DFT results

CaIrNiP2 in No. 119 by OFR2 => formation energy -0.79 eV/atom
Hf3W2 in No. 166 by DFT-LDA => formation energy 0.03 eV/atom